Calculated properties

1. trigonal Sn$_{3}$SSe$_{2}$Te$_{3}$ (space group P3m1): HSEsol computed band gap 0.00 eV
2. Sr2Cu2HfS5 (space group C2/m), (20-1) surface, ending in half a plane of HfS2 over Cu: r2SCAN outer atoms move out from slab middle (Hf) -0.61 Å